First-principles data

| Compound | Space group | System | Method | Remark | Result |
|---|---|---|---|---|---|
| ScMgZr2N | P4/mmm | - | r2SCAN | - | atomic volume 18.3 A^3/atom |
| fergusonite LuNbO4 | - | 300 K | r2SCAN | - | median mean free path of heat-carrying phonons 19 nm; median heat-carrier speed 2.9 km/s; median relaxation time of heat-carrying phonons 5.9 ps |
| LaMnNi2 | R-3m, #166 | - | r2SCAN | - | ρ_calc 7.90 g cm⁻³; decomposition energy ΔEd (compound minus competing phases) 49 meV atom⁻¹; cohesive energy 4.35 eV atom⁻¹; N(EF) 0.67 per eV per atom |
| C8H9NO | P-1 | - | r²SCAN+rVV10 | - | energy above hull (E_hull) 142 meV atom⁻¹; cohesive energy 4.93 eV atom⁻¹; ρ_calc 1.35 g cm⁻³ |
| Tl2ZrS3 | P21/m, #11 | - | r²SCAN+rVV10 | - | stiffness coefficient c46 -9.7 GPa |
| Cs3Tb3NpS8 | R-3m, #166 | - | r²SCAN+rVV10 | 4f levels left out | energy above hull (E_hull) 11 meV atom⁻¹; ρ_calc 4.96 g cm⁻³; non-4f contribution to the total magnetic moment 0.00 μB per formula unit; energy of formation including the spin-orbit interaction -2.102 eV atom⁻¹ |
| amorphous Si54Mg46 oxynitride with 38% N | - | - | r²SCAN+rVV10 | a learned potential made the glass | harmonic specific heat at 500 K 1.01 J/g·K; harmonic specific heat at 600 K 1.07 J/g·K |
| Rb3PtO2 | Pnnm, #58 | - | HSE06 | - | maximum absolute local magnetic moment on Pt (atomic-sphere integration) 0.43 Bohr magnetons; maximum absolute local magnetic moment on O (atomic-sphere integration) 0.21 Bohr magnetons |